Simulation summary

| compound | symmetry | functional | result |
|---|---|---|---|
| IrTe2 | P-3m1 | r²SCAN+D4 | E$_{exf}$ per unit area 45.3 meV/Å²; exfoliation energy excluding the vdW contribution 26.89 meV/Å² |
| GeSi$_4$As | R$\bar{3}$m, no. 166 | r²SCAN+rVV10 | E$_{exf}$ per unit area 43.2 meV/Å²; exfoliation energy excluding the vdW contribution 22.1 meV/Å² |
| CoFeBrCl$_4$ | C2/m, no. 12 | r²SCAN+U+rVV10 | E$_{exf}$ per unit area 9.3 meV/Å²; exfoliation energy 45 meV/atom; single-layer ionization energy (IE) 7.26 eV; electron affinity of the monolayer 5.60 eV |
| vanadium diselenide | P$\bar{3}$m1, no. 164 | r²SCAN+rVV10 | E$_{exf}$ per unit area 22.7 meV/Å²; exfoliation energy 76 meV/atom; Fermi-level DOS of the isolated layer 0.37 per eV per atom; monolayer work function 5.32 eV; monolayer total magnetic moment 1.06 μB per formula unit |
| InSnF$_3$ | Cmc2$_1$, no. 36 | r²SCAN+rVV10 | E$_{exf}$ per unit area 15.5 meV/Å²; exfoliation energy 36 meV/atom; exfoliation energy relative to a lower-energy bulk stacking 21.9 meV/Å² |
| C$_8$H$_6$Br$_2$CdN$_4$ | Cmcm, no. 63 | r²SCAN+rVV10 | E$_{exf}$ per unit area 25.8 meV/Å²; exfoliation energy 56 meV/atom; single-layer ionization energy (IE) 5.31 eV; electron affinity of the monolayer 4.56 eV; monolayer thickness t (top to bottom atomic plane) 4.77 Å |
| CH$_5$NTeZn | Pbca, no. 61 | r²SCAN+rVV10 | E$_{exf}$ per unit area 12.1 meV/Å²; exfoliation energy 17 meV/atom; single-layer ionization energy (IE) 4.12 eV; electron affinity of the monolayer 0.92 eV |
| C$_9$H$_4$N$_2$O$_4$Pb | P2$_1$/c, no. 14 | r²SCAN+rVV10 | E$_{exf}$ per unit area 43.1 meV/Å²; exfoliation energy 34 meV/atom; interlayer binding energy without relaxation of the isolated layer 52.5 meV/Å² |
| Ba$_3$S$_2$ | R$\bar{3}$m, no. 166 | r²SCAN+rVV10 | E$_{exf}$ per unit area 50.2 meV/Å²; exfoliation energy 174 meV/atom; exfoliation energy relative to a lower-energy bulk stacking 51.5 meV/Å²; Fermi-level DOS of the isolated layer 0.62 per eV per atom; monolayer work function 3.23 eV |
| SrCaRhZn | R3m | r²SCAN+rVV10 | E$_{exf}$ per unit area 41.2 meV/Å²; exfoliation energy 163 meV/atom; Fermi-level DOS of the isolated layer 0.42 per eV per atom; ΔV$_{vac}$ across the monolayer 0.24 eV; monolayer total magnetic moment 0.44 μB per formula unit |
| GaGeCl | Cmcm, no. 63 | r²SCAN+rVV10 | E$_{exf}$ per unit area 14.2 meV/Å²; exfoliation energy 38 meV/atom; single-layer ionization energy (IE) 4.95 eV; electron affinity of the monolayer 4.12 eV; monolayer thickness t (top to bottom atomic plane) 6.83 Å |
| NiV2F12 | R-3 | r²SCAN+U+rVV10 | E$_{exf}$ per unit area 14.7 meV/Å² |